DFT results

DFT (r2SCAN) predicts that monoclinic LaPtCuSn₂ (No. 11) has a unit cell volume (10 atoms) of 221.5 Å³.